First-principles data

[r²SCAN] LaYRu2Si2 [P4mm]: energy above hull = 11 meV/atom, cohesive energy = 5.85 eV/atom, states at Fermi level = 0.74 per eV per atom, unenhanced Sommerfeld coefficient = 10.44 mJ/(mol K²), density = 6.58 g/cm³
[r²SCAN] Sc2Au8Zn [Immm]: energy above hull = 55 meV/atom, cohesive energy = 3.86 eV/atom, states at Fermi level = 0.36 per eV per atom, unenhanced Sommerfeld coefficient = 9.2 mJ/(mol K²), density = 14.51 g/cm³, formation energy with spin-orbit coupling = -0.515 eV/atom
[r²SCAN] La2IrPt [P-3m1]: energy above hull = 0.0 meV/atom, cohesive energy = 6.21 eV/atom, states at Fermi level = 0.63 per eV per atom, unenhanced Sommerfeld coefficient = 5.96 mJ/(mol K²), density = 10.67 g/cm³, formation energy with spin-orbit coupling = -1.006 eV/atom
[r²SCAN] TaRu3 [I4/mmm]: energy above hull = 83 meV/atom, cohesive energy = 6.90 eV/atom, states at Fermi level = 0.98 per eV per atom, unenhanced Sommerfeld coefficient = 9.20 mJ/(mol K²), density = 13.81 g/cm³, formation energy with spin-orbit coupling = -0.188 eV/atom
[r²SCAN] Fe2HfSi [Cmcm]: energy above hull = 104 meV/atom, cohesive energy = 5.50 eV/atom, states at Fermi level = 0.48 per eV per atom, unenhanced Sommerfeld coefficient = 4.52 mJ/(mol K²), density = 9.35 g/cm³, formation energy with spin-orbit coupling = -0.412 eV/atom
[r²SCAN] CePt3 [Pm-3m]: energy above hull = 0.0 meV/atom, cohesive energy = 6.26 eV/atom, states at Fermi level = 0.51 per eV per atom, unenhanced Sommerfeld coefficient = 4.84 mJ/(mol K²), density = 16.9 g/cm³, formation energy with spin-orbit coupling = -0.972 eV/atom
[r²SCAN] BaYPdS3 [Cmcm]: energy above hull = 90 meV/atom, cohesive energy = 5.04 eV/atom, states at Fermi level = 0.61 per eV per atom, unenhanced Sommerfeld coefficient = 8.64 mJ/(mol K²), density = 5.04 g/cm³
[r²SCAN+rVV10] Ag3RuCl8 [C222]: energy above hull = 18 meV/atom, cohesive energy = 2.92 eV/atom, states at Fermi level = 0.40 per eV per atom, unenhanced Sommerfeld coefficient = 11.4 mJ/(mol K²), density = 4.09 g/cm³
[r²SCAN] CaNi2SiAs [I4mm]: energy above hull = 118 meV/atom, cohesive energy = 4.50 eV/atom, states at Fermi level = 0.61 per eV per atom, unenhanced Sommerfeld coefficient = 7.20 mJ/(mol K²), density = 5.55 g/cm³
[r²SCAN] LaScZn4 [P6/mmm]: energy above hull = 0.0 meV/atom, cohesive energy = 2.72 eV/atom, states at Fermi level = 0.61 per eV per atom, unenhanced Sommerfeld coefficient = 8.64 mJ/(mol K²), density = 6.12 g/cm³
[r²SCAN] Ba2MgGa3Al4 [P-4m2]: energy above hull = 36 meV/atom, cohesive energy = 3.23 eV/atom, states at Fermi level = 0.24 per eV per atom, unenhanced Sommerfeld coefficient = 5.6 mJ/(mol K²), density = 4.36 g/cm³
[r²SCAN] RhIrPt14 [Amm2]: energy above hull = 53 meV/atom, cohesive energy = 5.71 eV/atom, states at Fermi level = 1.58 per eV per atom, unenhanced Sommerfeld coefficient = 59.5 mJ/(mol K²), density = 20.66 g/cm³, cohesive energy with spin-orbit coupling = 5.18 eV/atom
[r²SCAN] SrAuSn3 [I4mm]: energy above hull = 46 meV/atom, cohesive energy = 3.44 eV/atom, states at Fermi level = 0.27 per eV per atom, unenhanced Sommerfeld coefficient = 3.15 mJ/(mol K²), density = 7.66 g/cm³, formation energy with spin-orbit coupling = -0.451 eV/atom
[r²SCAN] Ca3LaIn2 [Pmc21]: energy above hull = 39 meV/atom, cohesive energy = 2.98 eV/atom, states at Fermi level = 0.82 per eV per atom, unenhanced Sommerfeld coefficient = 11.64 mJ/(mol K²), density = 4.13 g/cm³
[r²SCAN] HoAu3Al7 [R-3c] (remark: 4f levels left out): energy above hull = 0.0 meV/atom, states at Fermi level = 0.18 per eV per atom, unenhanced Sommerfeld coefficient = 4.6 mJ/(mol K²), density = 8.03 g/cm³, formation energy with spin-orbit coupling = -0.562 eV/atom
[r²SCAN] Pd3Au2Zn [Cmmm]: energy above hull = 10 meV/atom, cohesive energy = 3.73 eV/atom, states at Fermi level = 0.26 per eV per atom, unenhanced Sommerfeld coefficient = 3.72 mJ/(mol K²), density = 13.87 g/cm³, formation energy with spin-orbit coupling = -0.297 eV/atom
[r²SCAN] La2Pd4GaSb3 [P-4m2]: energy above hull = 15 meV/atom, cohesive energy = 4.45 eV/atom, states at Fermi level = 0.42 per eV per atom, unenhanced Sommerfeld coefficient = 9.8 mJ/(mol K²), density = 8.61 g/cm³, formation energy with spin-orbit coupling = -0.970 eV/atom
[r²SCAN] ThNpS3 [Pnma]: energy above hull = 0.0 meV/atom, cohesive energy = 6.06 eV/atom, states at Fermi level = 0.08 per eV per atom, unenhanced Sommerfeld coefficient = 0.95 mJ/(mol K²), density = 8.00 g/cm³, formation energy with spin-orbit coupling = -2.182 eV/atom
[r²SCAN] Rh3Ir5 [P4/mmm]: energy above hull = 12 meV/atom, cohesive energy = 6.51 eV/atom, states at Fermi level = 0.99 per eV per atom, unenhanced Sommerfeld coefficient = 18.72 mJ/(mol K²), density = 18.79 g/cm³, formation energy with spin-orbit coupling = -0.026 eV/atom
[r²SCAN] Zr4AlC2P [P-6m2]: energy above hull = 75 meV/atom, cohesive energy = 6.60 eV/atom, states at Fermi level = 0.40 per eV per atom, unenhanced Sommerfeld coefficient = 7.52 mJ/(mol K²), density = 5.58 g/cm³
[r²SCAN+rVV10] Fe2TaTe3 [P21/m]: energy above hull = 21 meV/atom, cohesive energy = 4.52 eV/atom, states at Fermi level = 0.20 per eV per atom, unenhanced Sommerfeld coefficient = 2.88 mJ/(mol K²), density = 7.83 g/cm³, formation energy with spin-orbit coupling = -0.228 eV/atom
[r²SCAN] V12FeSi3 [Pmmm]: energy above hull = 3 meV/atom, cohesive energy = 5.07 eV/atom, states at Fermi level = 0.91 per eV per atom, unenhanced Sommerfeld coefficient = 34.2 mJ/(mol K²), density = 6.15 g/cm³
[r²SCAN] CuAg6Zn5 [Immm]: energy above hull = 51 meV/atom, cohesive energy = 2.38 eV/atom, states at Fermi level = 0.26 per eV per atom, unenhanced Sommerfeld coefficient = 7.3 mJ/(mol K²), density = 9.35 g/cm³
[r²SCAN] La2MgSnN [P4/mmm]: energy above hull = 54 meV/atom, cohesive energy = 4.51 eV/atom, states at Fermi level = 0.48 per eV per atom, unenhanced Sommerfeld coefficient = 5.60 mJ/(mol K²), density = 6.06 g/cm³, formation energy with spin-orbit coupling = -0.984 eV/atom